We ran PET-OMat-S (machine-learned potential) on HfTiVSi2Ge (Pmmn) and found that its formation energy from the elements is -0.4 eV per atom.
When ordered ZrBr1.5Cl0.5 (Pmn21) is calculated with r2SCAN+rVV10, the formation energy from the elements is -1.6 eV per atom.
We ran r2SCAN on Ti4CuSi4 (C2/m) and found that its formation energy from the elements is -0.7 eV per atom.
We ran HSE06 on barium scandium oxide (Ba2Sc2O5) (C2/m) and found that its formation energy from the elements is -3.2 eV per atom.
When Mg2SnGeS6 (R3) is calculated with MS2 (remark: doubtful: it includes the strain energy of another functional's geometry), the formation energy from the elements is -0.8 eV per atom.
We ran r2SCAN+rVV10 on zinc vanadium telluride (ZnV2Te4) (C2/m) (remark: doubtful: it includes the strain energy of another functional's geometry) and found that its formation energy from the elements is -0.5 eV per atom.
When magnesium iron phosphide (MgFe6P4) (P-6m2) is calculated with r2SCAN, the formation energy from the elements is -0.4 eV per atom.
We ran PET-OMat-S (machine-learned potential) on RuCo intermetallic (Pmma) and found that its formation energy from the elements is 0.1 eV per atom.
We ran r2SCAN+U on barium bismuth nickel oxide (Ba2BiNiO6) (Fm-3m) and found that its formation energy from the elements is -1.9 eV per atom.
We ran r2SCAN on K2LiAs (Cmcm) and found that its formation energy from the elements is -0.6 eV per atom.
When YCu2Sn2 intermetallic (P21/m) is calculated with r2SCAN, the formation energy from the elements is -0.4 eV per atom.
When Al3BN4 (P1) (no spin) is calculated with r2SCAN, the formation energy from the elements is -1.4 eV per atom.
When lithium copper neptunium sulfide (Li3CuNp2S6) (C2/m) is calculated with r2SCAN, the formation energy from the elements is -1.5 eV per atom.
When lithium germanide (Li8Ge) (I4/mmm) is calculated with LDA, the formation energy from the elements is -0.2 eV per atom.
When tungsten iron silicide (WFe5Si4) (P4/mmm) is calculated with r2SCAN, the formation energy from the elements is -0.2 eV per atom.
We ran r2SCAN on a random alloy of Nb0.5Zr0.5C (Fm-3m) and found that its formation energy from the elements is -0.8 eV per atom.
We ran PBEsol on In2Ga5As6Sb (R3m) and found that its formation energy from the elements is -0.2 eV per atom.
When Sr3AsI3 (P21/m) is calculated with r2SCAN+rVV10, the formation energy from the elements is -1.8 eV per atom.
When Sc4ZrTiIn6 intermetallic (I4/mmm) is calculated with PBEsol, the formation energy from the elements is -0.4 eV per atom.
We ran r2SCAN+rVV10 on AlAsS4 (I222) and found that its formation energy from the elements is -0.5 eV per atom.
We ran vdW-DF-C09 on TaWIr10 intermetallic (C2/m) (remark: doubtful: it includes the strain energy of another functional's geometry) and found that its formation energy from the elements is -0.3 eV per atom.
When L12 Fe3Pt is calculated with RPBE, the formation energy from the elements is -0.1 eV per atom.
We ran r2SCAN+rVV10 on Ga3N2O2F11 (C2/m) and found that its formation energy from the elements is -2.1 eV per atom.
When CsIF2 (P63/mmc) is calculated with PBEsol, the formation energy from the elements is -2.0 eV per atom.